Calculated properties

DFT-r2SCAN predicts that ordered Ge0.75Si0.25O2 (P3221, No. 154) (T/K = 600) has a median speed of heat-carrying phonons along the highest-κ direction of 2.4 km/s and a τ_median of heat carriers along the axis of largest κ of 6.9 ps.
r²SCAN+rVV10 gives Mg2P2Se6 (C2/m, No. 12) (T/K = 600) a median heat-carrier speed in the least thermally conductive direction of 1.6 km/s and a median lifetime of the phonons responsible for heat conduction along the hardest heat-flow direction of 26 ps.
r²SCAN+rVV10 predicts that BaErCuSe3 (Cmcm, No. 63) (T/K = 600) has a median speed of heat-carrying phonons along the highest-κ direction of 1.6 km/s and a τ_median of heat carriers along the axis of largest κ of 5.8 ps.
r²SCAN+U predicts that tephroite (manganese orthosilicate) (T/K = 300) has a median speed of heat-carrying phonons along the highest-κ direction of 2.7 km/s and a τ_median of heat carriers along the axis of largest κ of 6.2 ps.
DFT-r2SCAN predicts that BaSb2B4O12 (C2/c, No. 15) (T/K = 300) has a median heat-carrier speed in the least thermally conductive direction of 1.8 km/s and a median lifetime of the phonons responsible for heat conduction along the hardest heat-flow direction of 5.1 ps.
r²SCAN+rVV10 predicts that germanium diphosphide (Pbam, No. 55) (T/K = 300) has a median heat-carrier speed in the least thermally conductive direction of 0.92 km/s and a median lifetime of the phonons responsible for heat conduction along the hardest heat-flow direction of 47 ps.
r²SCAN+rVV10 predicts that YPSe3S (P-1, No. 2) (T/K = 300) has a median speed of heat-carrying phonons along the highest-κ direction of 1.5 km/s and a τ_median of heat carriers along the axis of largest κ of 6.2 ps.
DFT-r2SCAN gives BiMgIrO6 (P-31c) (at 600 K) a median heat-carrier speed in the least thermally conductive direction of 1.3 km/s and a median lifetime of the phonons responsible for heat conduction along the hardest heat-flow direction of 4.6 ps.
DFT-r2SCAN predicts that Sr2ScGaS5 (Cmc21, No. 36) (T/K = 300) has a median heat-carrier speed in the least thermally conductive direction of 2.1 km/s and a median lifetime of the phonons responsible for heat conduction along the hardest heat-flow direction of 17 ps.
r²SCAN+rVV10 gives RuOCl2 (Immm) (at 300 K) (remark: These force constants put the top of the spectrum at 860 cm⁻¹, where frozen waves give 912, so the fit is doubtful) a median heat-carrier speed in the least thermally conductive direction of 1.3 km/s and a median lifetime of the phonons responsible for heat conduction along the hardest heat-flow direction of 46 ps.
DFT-r2SCAN predicts that La2Pd2AsPO2 (P4mm, No. 99) (T/K = 300) has a median speed of heat-carrying phonons along the highest-κ direction of 1.7 km/s and a τ_median of heat carriers along the axis of largest κ of 6.7 ps.
DFT-r2SCAN predicts that NaSrRhH6 (F-43m, No. 216) (T/K = 300) has a median velocity of the phonons responsible for heat conduction of 2.6 km/s.
r²SCAN+rVV10 gives GeAsTe3 (P21/m, No. 11) (T/K = 300) a median heat-carrier speed in the least thermally conductive direction of 0.95 km/s and a median lifetime of the phonons responsible for heat conduction along the hardest heat-flow direction of 10 ps.
r²SCAN+U predicts that CaCoP4O12 (C2/c, No. 15) (T/K = 300) has a median velocity of the phonons responsible for heat conduction of 2.6 km/s.
r²SCAN+rVV10 predicts that InSbSe (Cm, No. 8) (T/K = 300) has a median heat-carrier speed in the least thermally conductive direction of 0.82 km/s and a median lifetime of the phonons responsible for heat conduction along the hardest heat-flow direction of 44 ps.
DFT-r2SCAN predicts that CuSbO3F (P-1, No. 2) (T/K = 300) has a median speed of heat-carrying phonons along the highest-κ direction of 2.6 km/s and a τ_median of heat carriers along the axis of largest κ of 13 ps.
DFT-r2SCAN gives HgGa4P4Se (R3m, No. 160) (T/K = 600) a median heat-carrier speed in the least thermally conductive direction of 1.7 km/s and a median lifetime of the phonons responsible for heat conduction along the hardest heat-flow direction of 5.1 ps.
r²SCAN+U predicts that HfMoO4 (C2/m, No. 12) (T/K = 300) has a median speed of heat-carrying phonons along the highest-κ direction of 3.3 km/s and a τ_median of heat carriers along the axis of largest κ of 9.3 ps.
DFT-r2SCAN predicts that RbSmO2 (R-3m) (at 600 K) has a median speed of heat-carrying phonons along the highest-κ direction of 2.1 km/s and a τ_median of heat carriers along the axis of largest κ of 2.8 ps.
r²SCAN+rVV10 gives W2SeS3 (P-6m2) (at 600 K) a median speed of heat-carrying phonons along the highest-κ direction of 2.5 km/s and a τ_median of heat carriers along the axis of largest κ of 33 ps.
r²SCAN+rVV10 predicts that MgAsS3 (C2/m, No. 12) (T/K = 600) has a median speed of heat-carrying phonons along the highest-κ direction of 2.6 km/s and a τ_median of heat carriers along the axis of largest κ of 7.4 ps.
DFT-r2SCAN gives AgH3C5O3S (P-1) (at 300 K) a median speed of heat-carrying phonons along the highest-κ direction of 1.5 km/s.
DFT-r2SCAN predicts that B11 TiAg (T/K = 600) has a median speed of heat-carrying phonons along the highest-κ direction of 1.9 km/s and a τ_median of heat carriers along the axis of largest κ of 1.6 ps.
r²SCAN+rVV10 gives MgAl2Se4 (R-3m, No. 166) (T/K = 600) a median speed of heat-carrying phonons along the highest-κ direction of 1.9 km/s and a τ_median of heat carriers along the axis of largest κ of 7.0 ps.
DFT-r2SCAN gives BaSi(PO4)2 (C2/m, No. 12) (T/K = 300) a median speed of heat-carrying phonons along the highest-κ direction of 3.1 km/s and a τ_median of heat carriers along the axis of largest κ of 1.5 ps.
r²SCAN+rVV10 predicts that GeAsSe (C2/m, No. 12) (T/K = 300) has a median speed of heat-carrying phonons along the highest-κ direction of 2.0 km/s and a τ_median of heat carriers along the axis of largest κ of 12 ps.